DFT results

BaCrF$_4$ (R$\bar{3}$, #148) / r2SCAN+U / volume of the unit cell (hexagonal axes): 949.3 Å³ / number of atoms in the cell: 54
Mo$_3$Nb$_3$Pt$_2$ (R32, #155) / PBEsol / volume of the unit cell (hexagonal axes): 385.7 Å³ / number of atoms in the cell: 24